Computed values

Crystal, Space group, Theory, "Upper-to-lower edge frequency ratio of the lowest phonon band gap (machine-learning potential, 1 if no gap)", Zero-point energy from a machine-learned potential [meV/atom], Vibrational entropy at 298 K by a learned potential [J/(mol K)]
Co₄Si₃, "R3̄, rhombohedral", "PET-OMat, harmonic, on a structure that the potential relaxed and DFT didn't", 1.05, 47.6, 164.5
Cu₃GaO₆, "C2/m, monoclinic", "PET-MAD, harmonic, on a structure that the potential relaxed and DFT didn't", 1.02, 70.5, 179
PmScSiO₅, "P1̄, triclinic", "PET-OMat, harmonic, on a structure that the potential relaxed and DFT didn't", 1.12, 73.9, 148.0
Sn₂NbSiS₆, "P1, triclinic", "PET-MAD, harmonic, on a structure that the potential relaxed and DFT didn't", 1.02, 39.8, 320
HfTaWB₄, "Imm2, orthorhombic", "a learned potential, harmonic, on a structure that the potential relaxed and DFT didn't", 2.02, 77.0, 120.4
Sr₂VO₄F, "P2₁/c, monoclinic", "PET-MAD, harmonic, on a structure that the potential relaxed and DFT didn't", 1.08, 59.6, 195.2
La₂Si₃O₉, "P6₃/m, hexagonal", "a learned potential, harmonic, on a structure that the potential relaxed and DFT didn't", 1.02, 86.6, 246
Sr₂LaGaS₅, "P2₁/c, monoclinic", "PET-MAD, harmonic, on a structure that the potential relaxed and DFT didn't", 1.46, 31.4, 322.2